{"formula": "chalcopyrite-type ZnGeP2", "xc": "HSE06+D3", "net magnetic moment [μB per formula unit]": 0.00}
{"formula": "B2 RuAl", "sg": "Pm-3m", "xc": "r2SCAN0", "net magnetic moment [μB/formula unit]": 0.19}
{"formula": "CuNbCl6", "sg": "R3", "xc": "r2SCAN+rVV10", "net moment per formula unit [μB]": 0.00}
{"formula": "CeS", "sg": "Fm-3m", "xc": "DFT (PBEsol)", "net moment per formula unit [μB]": 0.00}
{"formula": "Hg3BClF3", "sg": "Cm", "xc": "r2SCAN+rVV10", "total spin moment [μB/formula unit]": 0.00}
{"formula": "GaV3O9", "sg": "P63/m", "xc": "r2SCAN meta-GGA", "net magnetic moment [μB/formula unit]": 0.00}
{"formula": "VRh2Al4", "sg": "I4/mmm", "xc": "r2SCAN meta-GGA", "net magnetic moment [μB per formula unit]": 0.00}
{"formula": "CrPd5Cu2", "sg": "I4/mmm", "xc": "r2SCAN meta-GGA", "remark": "not the ground state", "total spin moment [μB/formula unit]": 3.17}
{"formula": "BaAl2Se2S2", "sg": "Cccm", "xc": "r2SCAN+rVV10", "total spin moment [μB per formula unit]": 0.00}
{"formula": "B2O3-I", "xc": "r2SCAN meta-GGA", "net magnetic moment [μB per formula unit]": 0.00}
{"formula": "TiSiS", "sg": "P4/nmm", "xc": "DFT (PBEsol)", "net magnetic moment [μB/formula unit]": 0.00}
{"formula": "Li2CaGeSe4", "sg": "I-42m", "xc": "r2SCAN meta-GGA", "magnetic moment [μB/formula unit]": 0.00}
{"formula": "Mn2GeS4", "sg": "I-42m", "xc": "vdW-DF-cx", "magnetic moment [μB per formula unit]": 0.00}
{"formula": "Sc3MgRu4", "sg": "Im-3m", "xc": "r2SCAN meta-GGA", "net magnetic moment [μB per formula unit]": 0.00}
{"formula": "full-Heusler Ru2VGe", "xc": "r2SCAN meta-GGA", "remark": "the magnetic order is undecided", "magnetic moment [μB per formula unit]": 1.0}
{"formula": "MgCdSnSe4", "sg": "Pnma", "xc": "r2SCAN meta-GGA", "net magnetic moment [μB per formula unit]": 0.00}
{"formula": "FeCr2Te4", "sg": "C2/m", "xc": "DFT (PBE)", "magnetic moment [μB/formula unit]": 0.00}
{"formula": "Mn2NF", "sg": "Cmmm", "xc": "r2SCAN meta-GGA", "remark": "the magnetic order is undecided", "magnetic moment [μB per formula unit]": 0.4}
{"formula": "CrNi5", "sg": "Cmmm", "xc": "vdW-DF-cx", "magnetic moment [μB/formula unit]": 1.45}
{"formula": "Y3VO6", "sg": "R-3", "xc": "r2SCAN+U", "remark": "the magnetic order is undecided", "total magnetic moment per formula unit [μ_B]": 2.0}
{"formula": "SrMgSi2F12", "sg": "P-3", "xc": "r2SCAN meta-GGA", "total spin moment [μB/formula unit]": 0.00}
{"formula": "Li2AlB2", "sg": "R-3m", "xc": "r2SCAN+rVV10", "magnetic moment [μB per formula unit]": 0.00}
{"formula": "AgBi24Te23Se24", "sg": "P1", "xc": "r2SCAN+rVV10", "net magnetic moment [μB/formula unit]": 0.00}
{"formula": "Ta2OsIrSi2", "sg": "P21/m", "xc": "DFT (PBE)", "total magnetic moment [μB per formula unit]": 0.00}